Computed values

With r²SCAN, we obtain for Mg$_3$Nb$_6$O$_{11}$ (P$\bar{3}$m1) a calculated density of 5.66 g/cm^3, a ΔE vs. competing phases of -18 meV/atom and a cohesive energy of the solid of 6.43 eV per atom. With r2SCAN+SOC, we obtain for LuCoPO (P4/nmm) a total magnetic moment per atom of 0.13 μB/atom. Calculations on Sb$_2$I$_2$F$_{11}$ (C2) with r2SCAN+rVV10 yield a ΔH$_f$ of -2.12 eV per atom. With r²SCAN, we obtain for Mg$_4$Nb$_2$O$_9$ (P$\bar{3}$c1) a phonon frequency ω of the strongest Raman-active mode with ω > 50 cm⁻¹ of 807 cm^-1, a Raman scattering efficiency of the strongest peak above 50 cm⁻¹ of 194.5 10⁻⁹ per cm and steradian, a total Raman scattering efficiency above 50 cm⁻¹ (excluding LO modes) of 493.9 10⁻⁹ per cm and steradian, a fraction of the total integrated Raman intensity in the strongest peak of 39 % and a frequency of the highest optical mode at q = 0 neglecting LO–TO splitting of 807 cm^-1. Calculations on SrPt$_2$InSi (P4/nmm) with r²SCAN yield a V/N of 20.5 Å³/atom. With r²SCAN, we obtain for HfTi$_2$Pt$_4$Sb$_4$ (I$\bar{4}$2m) an energy above the convex hull of 8 meV/atom, a cohesive energy of the solid of 5.32 eV per atom, a calculated density of 10.62 g/cm^3 and a spin-orbit-corrected formation energy per atom of -0.884 eV per atom. Calculations on beta1-Cu3Al (Fm-3m) (+1% biaxial strain in the (111) plane) with GGA-PBEsol yield a computed bandgap of 0.00 eV. Calculations on Cu$_2$MgSnTe$_4$ (I$\bar{4}$2m) with Boltzmann equation in r2SCAN+rVV10 yield a relative coherence contribution to the lattice thermal conductivity at 300 K (BTE, r2SCAN) of 1.00 %, a ratio of largest to smallest principal lattice thermal conductivity at 300 K from the phonon Boltzmann equation at the r²SCAN level of 1.27, a r2SCAN BTE phonon thermal conductivity κ$_{ph}$ in the direction of poorest heat conduction at 300 K of 5.08 W/(m·K), a mean phonon Γ/ω at 300 K (r2SCAN BTE) of 1.50 % and a Tr(κ$_L$)/3 at 300 K from DFT (r2SCAN) and the Boltzmann transport equation of 6.00 W/(m·K). With r2SCAN+rVV10, we obtain for BaTe3 (Pmm2) a ħω_p (intraband, unscreened) of 3.02 eV, a smallest principal Drude plasma energy ħω_p of 0.18 eV, a ħω of the lowest plasmon of 12.82 eV, a total solar absorptance of an opaque surface of 56 %, a daylight transmission at 10 nm thickness of 67 % and a bandwidth of hyperbolic dispersion of 1.29 eV. Calculations on a self-localized hole in KTP-type KSnO(PO$_4$) with r²SCAN yield a trapping energy E$_{trap}$ of 1.09 eV, a height of the level above the top of the valence band of 2.51 eV, a distortion energy E$_{dist}$ of 1.42 eV and a hopping barrier of 0.47 eV. With r2SCAN+U, we obtain for a (110) slab of SrNi$_2$Fe(PO$_4$)$_3$ (Imma) (top layer a half layer of Fe, then O) a Δz of surface Fe (positive away from the slab center) of -0.48 Å. Calculations on C$_{16}$H$_{11}$N$_3$O$_2$ (P$\bar{1}$) with r2SCAN+rVV10 yield an effective hole mass along a direction 6 degrees from the crystallographic b axis of 7.0 m0 and a hole band mass in a direction inclined at 5° to [100] of 15 m0. With r²SCAN, we obtain for SrCF (C2/m) (-4.5% biaxial strain in the (001) plane) a V/N of 16.8 Å³/atom. With r2SCAN+rVV10, we obtain for Ba$_2$SrI$_6$ (P$\bar{6}$2m) (at 300 K) a cubic anharmonic force as a percentage of the harmonic force at classical thermal displacements of 21, a four-phonon scattering as a percentage of all scattering of heat-carrying phonons of 14 and a percentage of lattice thermal conductivity from wave-like tunnelling of 27. Calculations on ZrTa$_2$C$_2$ (R$\bar{3}$m) with r²SCAN yield a total magnetic moment per atom of 0.00 μB/atom. Calculations on Sc$_4$Rh$_3$Ir (I4/mmm) with the Boltzmann equation for a metal (on r2SCAN's electron-phonon coupling, with PBEsol's spin-orbit correction) yield an electronic mean free path ℓ at T = 300 K from r²SCAN, with any spin–orbit coupling correction included of 36.2 nm, a ρ$_{ph}$(300 K) of 6.89 uOhm cm, a 300 K resistivity of 8-nm-wide square nanowires from r2SCAN, corrected for spin-orbit interaction where applicable of 32.7 uOhm cm, a Drude momentum relaxation time of electrons at 300 K in r2SCAN, with any spin-orbit coupling correction included of 55.7 fs, a ratio of worst-direction to best-direction resistivity in r2SCAN, after any SOC correction of 1.07 and a lowest principal value of ρ$_e$-ph at 300 K from r2SCAN with any correction for spin-orbit interaction of 6.60 uOhm cm. With r2SCAN+U, we obtain for Na3NpF8 (I4/mmm) a n(Np 6d) per atom summed over filled states of 1.3, a Np 6d-band center vs. VBM (occupied states) of -3.74 eV, a n(Np 5f) per atom summed over filled states of 3.3, a Np 5f-band center vs. VBM (occupied states) of -1.39 eV, a n(F 2p) per atom summed over filled states of 5.5 and a F 2p-band center vs. VBM (occupied states) of -2.43 eV. Calculations on the tetragonal Si$_3$Ge(112) [diamond structure (110)]/tetragonal ZnSnP$_2$(110) interface, lattice match 3 with r2SCAN+rVV10 yield a work of separation of 2.47 J/m2, a minimum atom–atom separation across the interface of 2.27 Å and an interface dipole barrier of 0.11 eV. With r²SCAN, we obtain for tetragonal CdP$_2$ a bulk/shear modulus ratio of 2.07, a v$_l$ of 4.98 km s⁻¹, a transverse acoustic velocity of 2.70 km s⁻¹, an average sound velocity of 3.01 km s⁻¹, a Debye temperature of 313 K and a κ$_{ph}$,min of 0.71 W/(m·K). With r2SCAN + SOC, we obtain for electrons in the conduction band of Nd$_2$O$_2$Se (P$\bar{3}$m1) a thermoelectric power at 600 K and a carrier density of 1e+18 cm⁻³ of -583 uV/K, a thermoelectric power at 600 K and a carrier density of 1e+19 cm⁻³ of -386 uV/K, a thermoelectric power at 600 K and a carrier density of 1e+20 cm⁻³ of -198 uV/K and a thermoelectric power at 600 K and a carrier density of 1e+21 cm⁻³ of -63 uV/K. With r²SCAN, we obtain for Ti$_6$GeBi$_2$ (P$\bar{6}$2m) a bandwidth of hyperbolic dispersion of 0.00 eV and a mean imaginary dielectric constant ε₂ due to interband transitions at wavelengths of 800 to 2500 nm of 41. Calculations on a Be$_\text{Al}$ center in ZnGaAlGeN$_4$ (I$\bar{4}$) with derived from HSE06, and from the study of a defect (r2SCAN, against HSE06's band edges, with one trapped carrier's self-interaction removed) yield an impurity acceptor level depth, measured from the closest band edge of 0.64 eV. Calculations on rhombohedral K3La3US8 (#166) with r2SCAN+rVV10 shifted to the HSE06 gap yield a long-wavelength refractive index of 2.04, an electronic contribution to the dielectric constant of 4.16, an index of refraction at 589 nm of 2.12, a long-wavelength refractive-index anisotropy of 0.167, a Δn(589 nm) of 0.215 and an optical absorption edge at 1 μm⁻¹ (direct transitions only) of 2.53 eV. Calculations on Ba$_4$CaSe$_5$ (R$\bar{3}$m) with GGA-PBEsol yield a hole effective mass m$_h$* harmonically averaged over directions of 0.530 m0, a Voigt–Reuss–Hill shear modulus of 23.71 GPa, a Young's modulus (Voigt–Reuss–Hill average) of 59.88 GPa, an elastic stiffness coefficient c$_{11}$ of 70.19 GPa and an elastic stiffness coefficient c$_{12}$ of 23.83 GPa. Calculations on SrLaPt$_{10}$ (Pmmm) with r²SCAN yield an imaginary dielectric function ε$_2$ (interband only) at 3 eV of 13 and an imaginary dielectric function ε$_2$ (interband only) at 5 eV of 6.2. Calculations on Nb$_5$SiAs$_2$ (I4/mcm) with GGA-PBEsol yield a mean density of states in a window of roughly ±0.4 eV centred on E$_F$ of 0.543 states/eV per atom, a Voigt–Reuss–Hill shear modulus of 107.1 GPa, a Young's modulus (Voigt–Reuss–Hill average) of 273.2 GPa, an elastic stiffness coefficient c$_{11}$ of 377.9 GPa, an elastic stiffness coefficient c$_{12}$ of 143.8 GPa and an elastic stiffness coefficient c$_{13}$ of 127.2 GPa. Calculations on RbAlSiO4 (I-4) with GGA-PBEsol yield a static k value of 6.3. With r²SCAN, we obtain for LiBSe$_2$O$_8$ (P$\bar{4}$) a G-modulus of 20 GPa and an elastic modulus (E) of 48 GPa. With PBEsol+U, we obtain for Fr$_2$MnI$_4$Cl$_2$ (I4/mmm) a total magnetic moment per atom of 0.34 μB/atom. With r²SCAN, we obtain for a dilute O$_\text{N}$ center in CaGaN (P4/nmm) (remark: with a chemical potential of -1.25 eV for the replaced atom) an enthalpy of dissolution of the solute from its elemental form of -4.92 eV. With r2SCAN+rVV10, we obtain for the rhombohedral Ba$_3$P$_2$O$_8$(0001)/rhombohedral Ba$_3$V$_2$O$_8$(0001) interface a work of separation of 1.29 J/m2, a closest atomic contact across the interface of 2.81 Å and a potential step due to the interface dipole of 0.00 eV. With SOGGA, we obtain for Lu$_2$NiZn (Fm$\bar{3}$m) a mean density of states in a window of roughly ±0.2 eV centred on E$_F$ of 0.514 states/eV per atom, a Fermi velocity averaged over the Fermi surface of 5.160 10⁵ m/s, a Voigt–Reuss–Hill shear modulus of 43.33 GPa, a Young's modulus (Voigt–Reuss–Hill average) of 112.1 GPa, an elastic stiffness coefficient c$_{11}$ of 141.2 GPa and an elastic stiffness coefficient c$_{12}$ of 65.09 GPa.